Cd0.25Zn0.75O/Mg0.3125Cd0.25Zn0.4375O on Cd0.25Zn0.75O(0001); HSE06 + spin-orbit coupling; electron barrier from the first layer into the second 0.408 eV; theoretical first layer's gap 1.91 eV; theoretical second layer's gap 2.54 eV
Ga3Sn5F19 [I4cm]; r²SCAN shifted to the HSE06 gap; refractive index at 589 nm (across c) 1.73; refractive index at 589 nm (along c) 1.69
MnBeTlS3 [Cmcm]; r2SCAN meta-GGA; mean Bader basin volume (Tl) 29.1 Å³; mean Bader basin volume (Be) 2.0 Å³; mean Bader basin volume (Mn) 10.1 Å³; mean Bader basin volume (S) 27.2 Å³
P63/mmc Li3P(0001) covered by I4/mmm Rb2HgO2(101); r²SCAN+rVV10 with HSE06 band edges; valence offset (film less substrate) -2.36 eV; conduction offset (film less substrate) -0.253 eV
Ir8Sr3Ge7Si(001) surface [P4mm]; r2SCAN meta-GGA; surface energy 0.3 J/m²
SnGeSe2 [Pmn21], at 300 K; r²SCAN+rVV10; frequency below which heat is carried in 100 nm grains (50%) 51 cm-1; frequency below which heat is carried in 100 nm grains (90%) 111 cm-1
Zn2Sm [Imma]; r2SCAN meta-GGA; width of hyperbolic range 0.00 eV; mean interband ε2 from 800 to 2500 nm 36
Al3Ga4Ag2 [C2/m]; r2SCAN meta-GGA; field gradient Vzz (Ag) 5.32 ×10²¹ V/m²; field gradient's asymmetry (Ag) 0.41
Mo2O5 [Pmmn]; r²SCAN+U+rVV10 shifted to the HSE06 gap; theoretical onset above band gap 0.29 eV; onset of direct absorption at 10 per μm 2.53 eV; direct absorption at 589 nm 6.8 per μm; efficiency of an ideal solar cell 0.5 μm thick by direct absorption 21.1 %
ordered HfSn0.5Ge0.5O4 [Pmmm], point defect Ge_Sn (q = 0), 48-site supercell, all Δμ = 0 relative to the elemental phases; SCAN (remark: doubtful: it includes the strain energy of another functional's geometry); formation energy 0.3 eV
ZrNi6Al [P4/mmm], at 8 GPa; AM05; volume 11 Å³ per atom
Al7AsSb6 [I-4m2]; PET-OMat-S (machine-learned potential); shear modulus (Hill average) 29.02 GPa; Young's modulus (Hill average) 73.13 GPa; elastic constant C11 94.68 GPa; elastic constant C12 20.13 GPa; elastic constant C13 37.52 GPa; elastic constant C33 77.06 GPa